DFT-r2SCAN gives Sc2H (Pna21, #33) a formation energy relative to the convex hull of 14 meV/atom, a cohesive energy (E_coh) of 3.82 eV atom⁻¹, an electronic DOS g(EF) of 0.61 per eV per atom, a bare Sommerfeld coefficient of 4.29 mJ/(mol K²) and a mass per unit volume of 2.93 g/cc.
r2SCAN+rVV10 predicts that Ba5In2Bi6 (Pbam, #55) has a formation energy relative to the convex hull of 0.0 meV/atom, a cohesive energy (E_coh) of 3.37 eV atom⁻¹, an electronic DOS g(EF) of 0.04 per eV per atom, a bare Sommerfeld coefficient of 1.2 mJ/(mol K²), a mass per unit volume of 6.95 g/cc and a ΔEf with SOC of -0.927 eV atom⁻¹.
DFT-r2SCAN gives CaSc2In9 (P4/mmm, #123) a formation energy relative to the convex hull of 19 meV/atom, a cohesive energy (E_coh) of 3.04 eV atom⁻¹, an electronic DOS g(EF) of 0.49 per eV per atom, a bare Sommerfeld coefficient of 13.8 mJ/(mol K²) and a mass per unit volume of 6.82 g/cc.
DFT-r2SCAN gives HfZr2Rh2CuAl3 (Amm2, #38) a formation energy relative to the convex hull of 9 meV/atom, a cohesive energy (E_coh) of 5.58 eV atom⁻¹, an electronic DOS g(EF) of 0.28 per eV per atom, a bare Sommerfeld coefficient of 5.94 mJ/(mol K²), a mass per unit volume of 7.80 g/cc and a ΔEf with SOC of -0.770 eV atom⁻¹.